First-principles data

Cu4ZnGa4Al3 intermetallic [P-43m, no. 215] by r²SCAN → conventional cell volume (12 atoms) 186.5 Å³, volume per atom 15.54 Å³
VN [I41md] by r2SCAN0 → volume of the unit cell (8 atoms) 66.18 Å³
CsCl-type RbI [Pm-3m] by PBEsol+D3 → volume of the unit cell (2 atoms) 82.65 Å³
CdHg4SSe4 [Imm2, no. 44] by SevenNet-l3i5 (machine-learned potential) → cell volume 598.2 Å³, number of formula units Z 2
indium cobalt sulfide InCoS2 [P63/mmc, no. 194] by PBEsol → volume of the conventional unit cell 145.1 Å³, number of atoms in the cell 8, volume per atom 18.14 Å³
BaSb2 [P21/m] by PBEsol → volume of the conventional unit cell 202.0 Å³, number of atoms in the cell 6
In2Ga2SiO8 [C2/m, no. 12] by SevenNet-0 (machine-learned potential) → conventional cell volume (Z = 2) 324.9 Å³, volume per atom 12.50 Å³
LaSc intermetallic [Pmma, no. 51] by PBEsol → volume of the conventional unit cell 115.7 Å³, number of atoms in the cell 4